Zr-Ir compound Zr₅Ir₃ (P6₃/mcm, hexagonal) by DFT-r2SCAN => bare Drude plasma energy 2.80 eV, lowest of the three principal unscreened plasma energies 2.03 eV, plasmonic FOM (−Re ε/Im ε) at 633 nm 0.04, absorptance averaged over the solar spectrum in the opaque limit 40 %, VLT (10 nm film) 19 %, interband ε2 averaged over 800–2500 nm 44
NiPdAuZn (F-43m) by DFT-r2SCAN => bare Drude plasma energy 4.99 eV, lowest of the three principal unscreened plasma energies 4.80 eV, plasmonic FOM (−Re ε/Im ε) at 633 nm 0.06, absorptance averaged over the solar spectrum in the opaque limit 36 %, VLT (10 nm film) 25 %, interband ε2 averaged over 800–2500 nm 33
PdPtTe₃ (palladium platinum telluride) (R3̄, rhombohedral) by r²SCAN+rVV10 => bare Drude plasma energy 3.59 eV, lowest of the three principal unscreened plasma energies 3.44 eV, energy of the lowest-lying plasmon 17.87 eV, plasmonic FOM (−Re ε/Im ε) at 633 nm 0.09, absorptance averaged over the solar spectrum in the opaque limit 39 %, VLT (10 nm film) 24 %
Y-Rh-Al compound YRh₄Al₃ (R3̄m, rhombohedral) by DFT-r2SCAN => bare Drude plasma energy 3.97 eV, lowest of the three principal unscreened plasma energies 2.86 eV, energy of the lowest-lying plasmon 17.14 eV, plasmonic FOM (−Re ε/Im ε) at 633 nm 0.03, absorptance averaged over the solar spectrum in the opaque limit 45 %, VLT (10 nm film) 26 %
Ba₂Pd₆ZnP (barium palladium zinc phosphide) (R3̄m, rhombohedral) by DFT-r2SCAN => bare Drude plasma energy 1.49 eV, lowest of the three principal unscreened plasma energies 0.98 eV, energy of the lowest-lying plasmon 19.21 eV, absorptance averaged over the solar spectrum in the opaque limit 48 %, VLT (10 nm film) 27 %, width of the energy range where the principal components of Re ε differ in sign 0.00 eV
Sr-Ca-Ir compound SrCa₈Ir₂ (C2/m, monoclinic) by DFT-r2SCAN => bare Drude plasma energy 2.41 eV, lowest of the three principal unscreened plasma energies 2.29 eV, energy of the lowest-lying plasmon 9.37 eV, plasmonic FOM (−Re ε/Im ε) at 633 nm 0.53, absorptance averaged over the solar spectrum in the opaque limit 41 %, VLT (10 nm film) 46 %
Y₄PS₃ (Pm3̄m, cubic) by DFT-r2SCAN => bare Drude plasma energy 5.74 eV, energy of the lowest-lying plasmon 2.33 eV, above-plasmon transparency window width 0.00 eV, plasmonic FOM (−Re ε/Im ε) at 633 nm 2.5, absorptance averaged over the solar spectrum in the opaque limit 34 %, VLT (10 nm film) 85 %
ScCoIn5 (P4/mmm) by DFT-r2SCAN => bare Drude plasma energy 4.29 eV, lowest of the three principal unscreened plasma energies 3.44 eV, energy of the lowest-lying plasmon 12.43 eV, absorptance averaged over the solar spectrum in the opaque limit 40 %, VLT (10 nm film) 13 %, width of the energy range where the principal components of Re ε differ in sign 0.00 eV
La2CuAg3 (Fmmm) by DFT-r2SCAN => bare Drude plasma energy 4.51 eV, lowest of the three principal unscreened plasma energies 3.72 eV, energy of the lowest-lying plasmon 10.70 eV, plasmonic FOM (−Re ε/Im ε) at 633 nm 1.2, absorptance averaged over the solar spectrum in the opaque limit 32 %, VLT (10 nm film) 44 %
Sc-Hf-Al compound ScHfAl₆ (P4/mmm, tetragonal) by DFT-r2SCAN => bare Drude plasma energy 5.81 eV, energy of the lowest-lying plasmon 16.08 eV, absorptance averaged over the solar spectrum in the opaque limit 39 %, VLT (10 nm film) 17 %, width of the energy range where the principal components of Re ε differ in sign 0.00 eV, interband ε2 averaged over 800–2500 nm 27
K4PdO4 (I4/m) by DFT-r2SCAN => bare Drude plasma energy 1.03 eV, lowest of the three principal unscreened plasma energies 0.24 eV, energy of the lowest-lying plasmon 0.98 eV, onset of interband transitions 5.35 eV, above-plasmon transparency window width 4.37 eV, absorptance averaged over the solar spectrum in the opaque limit 79 %
SrAgAu₂Ge (strontium silver gold germanide) (Imm2, orthorhombic) by DFT-r2SCAN => bare Drude plasma energy 4.97 eV, lowest of the three principal unscreened plasma energies 4.51 eV, energy of the lowest-lying plasmon 10.73 eV, plasmonic FOM (−Re ε/Im ε) at 633 nm 0.29, absorptance averaged over the solar spectrum in the opaque limit 40 %, VLT (10 nm film) 32 %
Nb-W-Ir compound Nb₄WIr₅ (P4/mmm, tetragonal) by DFT-r2SCAN => bare Drude plasma energy 7.29 eV, lowest of the three principal unscreened plasma energies 6.32 eV, energy of the lowest-lying plasmon 13.61 eV, absorptance averaged over the solar spectrum in the opaque limit 36 %, VLT (10 nm film) 13 %, width of the energy range where the principal components of Re ε differ in sign 0.00 eV
K₂PaTeO₆ (P4mm, tetragonal) by DFT-r2SCAN => bare Drude plasma energy 1.83 eV, lowest of the three principal unscreened plasma energies 1.13 eV, energy of the lowest-lying plasmon 1.31 eV, onset of interband transitions 3.60 eV, above-plasmon transparency window width 2.62 eV, absorptance averaged over the solar spectrum in the opaque limit 81 %
LaHf2N3 (P-3m1) by DFT-r2SCAN => bare Drude plasma energy 4.70 eV, lowest of the three principal unscreened plasma energies 4.35 eV, energy of the lowest-lying plasmon 2.62 eV, above-plasmon transparency window width 0.00 eV, plasmonic FOM (−Re ε/Im ε) at 633 nm 1.8, absorptance averaged over the solar spectrum in the opaque limit 37 %
ordered Y₃GeTe₀.₅S₁.₅ (C2/m, monoclinic) by DFT-r2SCAN => bare Drude plasma energy 3.51 eV, lowest of the three principal unscreened plasma energies 2.83 eV, energy of the lowest-lying plasmon 16.38 eV, absorptance averaged over the solar spectrum in the opaque limit 62 %, VLT (10 nm film) 47 %, width of the energy range where the principal components of Re ε differ in sign 0.00 eV
Ni-Cu-Zn compound Ni₅CuZn₄ (P4/mmm, tetragonal) by DFT-r2SCAN => bare Drude plasma energy 5.25 eV, lowest of the three principal unscreened plasma energies 4.59 eV, energy of the lowest-lying plasmon 13.87 eV, plasmonic FOM (−Re ε/Im ε) at 633 nm 0.51, absorptance averaged over the solar spectrum in the opaque limit 37 %, VLT (10 nm film) 33 %
Sr-Mg-Pd compound SrMgPd (P4/nmm, tetragonal) by DFT-r2SCAN => bare Drude plasma energy 3.92 eV, lowest of the three principal unscreened plasma energies 2.77 eV, energy of the lowest-lying plasmon 6.49 eV, plasmonic FOM (−Re ε/Im ε) at 633 nm 1.1, absorptance averaged over the solar spectrum in the opaque limit 32 %, VLT (10 nm film) 45 %
Pd₄Si (palladium silicide) (Fdd2, orthorhombic) by DFT-r2SCAN => bare Drude plasma energy 4.46 eV, lowest of the three principal unscreened plasma energies 4.03 eV, plasmonic FOM (−Re ε/Im ε) at 633 nm 0.28, absorptance averaged over the solar spectrum in the opaque limit 39 %, VLT (10 nm film) 27 %, width of the energy range where the principal components of Re ε differ in sign 0.00 eV
Sc-Cu-Au compound ScCu₆Au₆ (Immm, orthorhombic) by DFT-r2SCAN => bare Drude plasma energy 5.23 eV, lowest of the three principal unscreened plasma energies 4.58 eV, plasmonic FOM (−Re ε/Im ε) at 633 nm 0.55, absorptance averaged over the solar spectrum in the opaque limit 28 %, VLT (10 nm film) 28 %, width of the energy range where the principal components of Re ε differ in sign 0.00 eV
Zr-Zn-Ga compound Zr₃Zn₂Ga (Cmmm, orthorhombic) by DFT-r2SCAN => bare Drude plasma energy 3.40 eV, lowest of the three principal unscreened plasma energies 2.99 eV, energy of the lowest-lying plasmon 15.51 eV, absorptance averaged over the solar spectrum in the opaque limit 44 %, VLT (10 nm film) 26 %, width of the energy range where the principal components of Re ε differ in sign 0.00 eV
MgCuSi (P4/nmm) by DFT-r2SCAN => bare Drude plasma energy 6.19 eV, lowest of the three principal unscreened plasma energies 4.88 eV, energy of the lowest-lying plasmon 2.15 eV, above-plasmon transparency window width 0.00 eV, plasmonic FOM (−Re ε/Im ε) at 633 nm 0.20, absorptance averaged over the solar spectrum in the opaque limit 40 %
Sr-Mg-Al compound SrMg₄Al (Pmma, orthorhombic) by DFT-r2SCAN => bare Drude plasma energy 3.60 eV, lowest of the three principal unscreened plasma energies 2.77 eV, energy of the lowest-lying plasmon 10.48 eV, plasmonic FOM (−Re ε/Im ε) at 633 nm 0.71, absorptance averaged over the solar spectrum in the opaque limit 29 %, VLT (10 nm film) 17 %
Nb₅AlSb₂ (niobium aluminum antimonide) (I4/mcm, tetragonal) by DFT-r2SCAN => bare Drude plasma energy 3.06 eV, lowest of the three principal unscreened plasma energies 2.85 eV, energy of the lowest-lying plasmon 19.47 eV, absorptance averaged over the solar spectrum in the opaque limit 42 %, VLT (10 nm film) 20 %, width of the energy range where the principal components of Re ε differ in sign 0.00 eV